DFT results

We ran r²SCAN on BaEu2ZnO5 (space group Pnma) and found that its C_v(50 K) is 45.0 J/(mol K), its C_v(100 K) is 103.5 J/(mol K), its C_v(200 K) is 168.3 J/(mol K), its C_v(298 K) is 194.4 J/(mol K), its C_v(600 K) is 216.0 J/(mol K) and its C_v(1000 K) is 221.4 J/(mol K).
We ran r²SCAN on ordered Hf₀.₅Ti₀.₅Zn₂ (space group Pmmm) and found that its hull distance is 49 meV atom⁻¹, its energy of cohesion is 3.07 eV per atom, its electronic density of states at the Fermi level N(E_F) is 0.65 per eV per atom, its bare electronic specific heat coefficient γ is 4.59 mJ/(mol K²), its density ρ is 8.56 g/cm^3 and its ΔH_f (incl. SOC) is -0.243 eV per atom.
We ran r²SCAN on V₂Ru₅Rh (space group I4/mmm) and found that its hull distance is 85 meV atom⁻¹, its energy of cohesion is 5.93 eV per atom, its electronic density of states at the Fermi level N(E_F) is 1.01 per eV per atom, its bare electronic specific heat coefficient γ is 18.96 mJ/(mol K²) and its density ρ is 10.97 g/cm^3.
When Pt₈Si₂B (space group C2/m) is calculated with r²SCAN, the hull distance is 60 meV atom⁻¹, the energy of cohesion is 6.01 eV per atom, the electronic density of states at the Fermi level N(E_F) is 0.33 per eV per atom, the bare electronic specific heat coefficient γ is 8.7 mJ/(mol K²), the density ρ is 16.23 g/cm^3 and the ΔH_f (incl. SOC) is -0.429 eV per atom.
When Ba(PF₆)F (space group P1̄) is calculated with r²SCAN, the C_v(50 K) is 50.4 J/(mol K), the C_v(100 K) is 84.6 J/(mol K), the C_v(200 K) is 135.0 J/(mol K), the C_v(298 K) is 167.4 J/(mol K), the C_v(600 K) is 206.1 J/(mol K) and the C_v(1000 K) is 216.9 J/(mol K).
When Ni₅PdSe₈ (space group F4̄3m) is calculated with r²SCAN, the hull distance is 13 meV atom⁻¹, the energy of cohesion is 3.75 eV per atom, the electronic density of states at the Fermi level N(E_F) is 0.46 per eV per atom, the bare electronic specific heat coefficient γ is 15.0 mJ/(mol K²) and the density ρ is 6.73 g/cm^3.
We ran r²SCAN on Ni₂Zn₁₁ in which Pt and Bi respectively replace 2 of 4 Ni and 4 of 22 Zn atoms (remark: it fails the test of stability) and found that its reaction volume change ΔV/V_0 (elements → compound) is -0.12 %, its ΔH_f is -0.0556 eV/atom and its E(compound) − E(competing phases) is 0.1411 eV/atom.
We ran PBEsol+DMFT on V₃Ag₄ (space group Fmmm) (remark: doubtful: the cells may differ in a second way, such as a distortion that only some of them made, so their differences needn't come from the stated change) and found that its γ is 32.186 mJ/(mol K²).
When CuZn₆Ga (space group P4/mmm) is calculated with r²SCAN, the hull distance is 74 meV atom⁻¹, the energy of cohesion is 1.92 eV per atom, the electronic density of states at the Fermi level N(E_F) is 0.28 per eV per atom, the bare electronic specific heat coefficient γ is 5.36 mJ/(mol K²) and the density ρ is 7.71 g/cm^3.
When Mn₈Ga₄CN₃ (space group P3̄m1) is calculated with r²SCAN, the hull distance is 46 meV atom⁻¹, the energy of cohesion is 4.04 eV per atom, the electronic density of states at the Fermi level N(E_F) is 0.44 per eV per atom, the bare electronic specific heat coefficient γ is 16.8 mJ/(mol K²) and the density ρ is 6.80 g/cm^3.
We ran r²SCAN on SrHf₂S₄ (space group Cmcm) and found that its hull distance is 79 meV atom⁻¹, its energy of cohesion is 5.67 eV per atom, its electronic density of states at the Fermi level N(E_F) is 0.28 per eV per atom, its bare electronic specific heat coefficient γ is 4.69 mJ/(mol K²), its density ρ is 6.42 g/cm^3 and its ΔH_f (incl. SOC) is -1.902 eV per atom.
We ran PBEsol+DMFT on Mg₂NiAl₃ (space group P6₃/mmc) and found that its γ is 5.148 mJ/(mol K²).
We ran GGA-PBEsol on PdP₂ (palladium diphosphide) (space group C2/c) and found that its lowest ω_opt(Γ) (< 0 if imaginary) is 118.0 cm-1, its average linear thermal expansion coefficient at 300 K is 4.715 ppm/°C, its average Grüneisen parameter at 300 K is 0.701, its C_p(300 K) is 63.33 J/(mol K) and its standard entropy at 298.15 K is 69.60 J/(mol K).
We ran r²SCAN on Pd₅InSb (space group P4/mmm) and found that its hull distance is 0.0 meV atom⁻¹, its energy of cohesion is 4.15 eV per atom, its electronic density of states at the Fermi level N(E_F) is 0.17 per eV per atom, its bare electronic specific heat coefficient γ is 2.80 mJ/(mol K²), its density ρ is 10.55 g/cm^3 and its ΔH_f (incl. SOC) is -0.507 eV per atom.
When ScGa7N8 (space group Cm) is calculated with r²SCAN, the average atomic volume at 300 K is 11.84 A^3/atom, the density ρ at T = 300 K is 5.65 g/cm^3, the static bulk modulus B_0 is 187 GPa, the bulk modulus of elasticity at 0 K is 182 GPa, the bulk modulus of elasticity at 300 K is 182 GPa and the C_p(300 K) is 286 J/(mol K).
When HfZrRhIr (space group F4̄3m) is calculated with r²SCAN, the hull distance is 92 meV atom⁻¹, the energy of cohesion is 7.05 eV per atom, the electronic density of states at the Fermi level N(E_F) is 0.85 per eV per atom, the bare electronic specific heat coefficient γ is 8.04 mJ/(mol K²), the density ρ is 13.38 g/cm^3 and the ΔH_f (incl. SOC) is -0.897 eV per atom.
When Ti₈AgZn₃ (space group P4/mmm) is calculated with r²SCAN, the hull distance is 1 meV atom⁻¹, the energy of cohesion is 3.88 eV per atom, the electronic density of states at the Fermi level N(E_F) is 0.78 per eV per atom, the bare electronic specific heat coefficient γ is 22.1 mJ/(mol K²) and the density ρ is 5.82 g/cm^3.
We ran r²SCAN on LaCo4Al (space group Cmmm) and found that its hull distance is 71 meV atom⁻¹, its energy of cohesion is 4.54 eV per atom, its electronic density of states at the Fermi level N(E_F) is 0.53 per eV per atom, its bare electronic specific heat coefficient γ is 7.44 mJ/(mol K²) and its density ρ is 7.17 g/cm^3.
When YbSeO₄ (space group Cmcm) is calculated with r²SCAN, the hull distance is 186 meV atom⁻¹, the energy of cohesion is 4.42 eV per atom, the electronic density of states at the Fermi level N(E_F) is 0.50 per eV per atom, the bare electronic specific heat coefficient γ is 7.14 mJ/(mol K²), the density ρ is 6.30 g/cm^3 and the ΔH_f (incl. SOC) is -1.763 eV per atom.
We ran r²SCAN on ordered Y₂Ga₀.₅Al₀.₅ (space group C2/c) and found that its hull distance is 85 meV atom⁻¹, its energy of cohesion is 4.18 eV per atom, its electronic density of states at the Fermi level N(E_F) is 0.84 per eV per atom, its bare electronic specific heat coefficient γ is 5.91 mJ/(mol K²) and its density ρ is 4.47 g/cm^3.
When MnPt14Ga (space group Amm2) is calculated with r²SCAN, the hull distance is 61 meV atom⁻¹, the energy of cohesion is 5.54 eV per atom, the electronic density of states at the Fermi level N(E_F) is 0.93 per eV per atom, the bare electronic specific heat coefficient γ is 34.9 mJ/(mol K²), the density ρ is 19.42 g/cm^3 and the ΔH_f (incl. SOC) is -0.178 eV per atom.
We ran PBEsol+DMFT on CoPt₄Ni₃ (space group I4/mmm) and found that its γ is 72.504 mJ/(mol K²).
When Li₂In₅ (space group P4/mbm) is calculated with r²SCAN, the hull distance is 24 meV atom⁻¹, the energy of cohesion is 2.37 eV per atom, the electronic density of states at the Fermi level N(E_F) is 0.36 per eV per atom, the bare electronic specific heat coefficient γ is 6.02 mJ/(mol K²) and the density ρ is 6.11 g/cm^3.
We ran r²SCAN on V₁₂Ga₃As (space group Pmmm) and found that its hull distance is 37 meV atom⁻¹, its energy of cohesion is 4.52 eV per atom, its electronic density of states at the Fermi level N(E_F) is 1.24 per eV per atom, its bare electronic specific heat coefficient γ is 46.9 mJ/(mol K²) and its density ρ is 6.91 g/cm^3.